DFT results

Within DFT (r2SCAN), Sr2MgAu3Ge4 in P-4m2 is found to have a unit cell volume of 217.3 Å³, a number of formula units Z of 1 and a volume per atom of 21.73 Å³.